Calculated properties

1. Ca2ZnAs2 in I4/mmm: PBE+D3(BJ) conventional cell volume 272.8 Å³, number of formula units Z 2